Crystal, Symmetry, Method, Bulk interlayer spacing [Å], Distance of closest approach between atoms of different layers [Å]
NiPdNbTe3, P21/m, r2SCAN+rVV10, 6.88, 3.87
Co(AsF6)2, "P-1, No. 2", r2SCAN+U+rVV10, 7.95, 2.82
AlPS4, "P2_1/c, No. 14", r2SCAN+rVV10, 6.01, 3.50